Computed values

## cubic GaPd2Mg in Fm-3m, #225
r2SCAN meta-GGA results
unit cell volume: 238.2 Å³
number of atoms in the cell: 16

## cubic Al2NiRu in Fm-3m, #225
DFT-LDA results
unit-cell volume (Z = 4): 195.0 Å³

## MgPb4S3Se2 in I4/mmm
PET-OMAD-S (machine-learned potential) results
cell volume V: 511.5 Å³
number of atoms in the cell: 20

## monoclinic Bi2AuNa5 in C2/m, #12
r2SCAN meta-GGA results
volume of the conventional unit cell: 971.8 Å³
number of formula units Z: 4

## rhombohedral HgAgF3 in R3c, #161
r2SCAN meta-GGA results
unit-cell volume (hexagonal axes): 436.5 Å³
number of atoms in the cell: 30
volume per atom: 14.55 Å³

## alpha-InCl in P213
rev-vdW-DF2 results
cell volume (Z = 32): 1862 Å³
volume per atom: 29.09 Å³

## triclinic Mo3CoTe4 in P-1, #2
r2SCAN+rVV10 results
unit cell volume (Z = 2): 375.8 Å³

## Sb2S3 in P-3m1
optB86b-vdW results
unit cell volume (Z = 1): 123.8 Å³

## MgHf2Au3 in P4/mmm
SevenNet-l3i5 (machine-learned potential) results
unit cell volume: 115.6 Å³
number of atoms in the cell: 6

## tetragonal ZnMgTe2 in P-4m2, #115
PET-MAD-S 1.6+D3(BJ) (machine-learned potential) results
unit-cell volume: 121.6 Å³
number of formula units Z: 1

## tetragonal Al3Hf2Ge3 in P-4m2, #115
r2SCAN meta-GGA results
volume of the conventional unit cell: 135.8 Å³
number of formula units Z: 1

## cubic NbSnCaKO6 in F-43m, #216
DFT (PBEsol) results
unit cell volume: 514.4 Å³
number of formula units Z: 4

## monoclinic Mn3Rb2O4 in C2/c, #15
r2SCAN+U results
conventional cell volume: 594.4 Å³
number of formula units Z: 4
volume per atom: 16.51 Å³

## rhombohedral Sn2CdAs2 in R-3m, #166
r2SCAN+rVV10 results
unit cell volume (hexagonal axes): 363.6 Å³
number of formula units Z: 3

## triclinic RbSbF5 in P1, #1
r2SCAN+rVV10 results
cell volume V: 239.8 Å³
number of formula units Z: 2
volume per atom: 17.13 Å³

## lammerite (copper(II) arsenate)
r2SCAN meta-GGA results
cell volume V: 296.7 Å³
number of formula units Z: 2

## monoclinic ordered IrAsTe0.5Se0.5 in P21, #4
PET-OMat-S (machine-learned potential) results
conventional cell volume (12 atoms): 231.2 Å³
volume per atom: 19.26 Å³

## orthorhombic BiGaNi2 in Pmc21, #26
DFT-LDA results
cell volume: 124.3 Å³
number of formula units Z: 2
volume per atom: 15.53 Å³

## alpha-zirconium monosilicide in Pnma, #62
MACE-MPA-0 (machine-learned potential) results
unit cell volume (8 atoms): 140.8 Å³

## triclinic TiBr2Cl in P1, #1
HSE06+D3(BJ) results
volume of the unit cell (Z = 2): 209.3 Å³

## HfMoN2 in P-6m2
DFT (PBEsol) results
volume of the conventional unit cell (Z = 1): 49.42 Å³

## Hf2TiS6 in P-3m1
vdW-DF-cx results
cell volume (9 atoms): 185.8 Å³

## NaAgSc2Te2Se2 in P4/mmm
DFT (PBE) results
unit cell volume (Z = 1): 194.5 Å³

## tetragonal Cu3SbTe4 in I-42m, #121
r2SCAN+rVV10 results
unit cell volume (16 atoms): 439.5 Å³